Calculated properties

According to r2SCAN, Ca3GeN (space group Pm-3m) has a conventional cell volume (5 atoms) of 110.1 Å³. According to r2SCAN+rVV10, cubic CSe$_{2}$ (space group Pa$\bar{3}$) has a conventional cell volume of 206.0 Å³, a number of formula units Z of 4 and a volume per atom of 17.17 Å³. According to PBE, rhombohedral RbTaO$_{3}$ (space group R3m) has a conventional cell volume (hexagonal axes) of 205.4 Å³ and a number of formula units Z of 3. According to LDA, monoclinic CdSbO$_{2}$F (space group P2$_{1}$/m) has a conventional cell volume (Z = 2) of 144.2 Å³ and a volume per atom of 14.42 Å³. According to PBE, cubic V$_{3}$Fe$_{3}$B (space group Fd$\bar{3}$m) has a conventional cell volume (112 atoms) of 1295 Å³. According to PBE+U, orthorhombic TlVO$_{2}$ (space group P2$_{1}$2$_{1}$2$_{1}$) has a conventional cell volume of 285.4 Å³ and a number of atoms in the cell of 16. According to r2SCAN, orthorhombic ScIrGe (space group Pnma) has a conventional cell volume (12 atoms) of 199.9 Å³ and a volume per atom of 16.66 Å³. At the LDA level, tetragonal TaPt (space group P4/nmm) shows a conventional cell volume (Z = 2) of 64.35 Å³.